DFT results

When CaSbAsO6 (space group P-31c) is calculated with DFT-r2SCAN, the bulk modulus is 120 GPa.
We ran DFT-r2SCAN on Ba1 O6 Pu1 Y1 (space group P-31c) and found that its bulk modulus is 73 GPa.
When Al3 As1 In1 P1 Sb2 (space group Cm) is calculated with DFT-PBEsol, the bulk modulus is 61 GPa.
When Al3 Cu2 Sr1 (space group Cmcm) is calculated with DFT-r2SCAN, the bulk modulus is 77 GPa.
When In2 Ir2 Mg1 Ni1 Ti3 (space group Amm2) is calculated with DFT-r2SCAN, the bulk modulus is 150 GPa.
We ran DFT-r2SCAN on Ge1 Ni1 Tm1 (space group Pnma) and found that its bulk modulus is 122 GPa.
We ran DFT-r2SCAN on BaIrGa6 (space group P4/mmm) and found that its bulk modulus is 79 GPa.
When AlNb3O6 (space group P6322) is calculated with DFT-r2SCAN, the bulk modulus is 183 GPa.
We ran DFT-r2SCAN on C15 SrAl2 and found that its bulk modulus is 52 GPa.
When Ge3 La4 S12 (space group R3c) is calculated with DFT-r2SCAN, the bulk modulus is 52 GPa.
When Cd1 Cu3 O4 (space group Pm-3n) is calculated with SevenNet-l3i5 (machine-learned potential), the bulk modulus is 161 GPa.
When Ca1 Mg1 Sc2 (space group P4mm) is calculated with DFT-r2SCAN, the bulk modulus is 38 GPa.
We ran r2SCAN+U on B1 O6 V3 (space group Pnma) and found that its bulk modulus is 199 GPa.
When CaSc2AlO (space group P4/mmm) is calculated with DFT-r2SCAN, the bulk modulus is 88 GPa.
We ran DFT-r2SCAN on Al1 Mg4 Pt2 Si1 (space group P-6m2) and found that its bulk modulus is 103 GPa.
We ran DFT-r2SCAN on Al1 Mn3 Si2 Ti3 (space group P-62m) and found that its bulk modulus is 120 GPa.
We ran r2SCAN+rVV10 on ordered NbSe0.5S1.5 (space group P3m1) and found that its bulk modulus is 50 GPa.
We ran r2SCAN+rVV10 on troilite (FeS) (space group P-62c) and found that its bulk modulus is 90 GPa. Experiment gives it a bulk modulus of 82 GPa (troilite, single crystal, 298 K, DAC XRD compression).
When Cu2 Mn1 S4 Sb1 (space group I-42m) is calculated with DFT-r2SCAN, the bulk modulus is 66 GPa.
We ran PET-OMAD-S (machine-learned potential) on Cd1 Cl6 Cs1 Ga1 (space group P312) and found that its bulk modulus is 18 GPa.
We ran DFT-r2SCAN on AgAlSi2O6 (space group C2/c) and found that its bulk modulus is 56 GPa.
When Gd1 Na1 O4 Ti1 (space group Pbcm) is calculated with r2SCAN+U, the bulk modulus is 117 GPa.
When Ba2 Ga1 Zn3 (space group Fmmm) is calculated with DFT-r2SCAN, the bulk modulus is 33 GPa.
We ran DFT-r2SCAN on Ag2 Cu1 Mg3 Y3 (space group P-62m) and found that its bulk modulus is 62 GPa.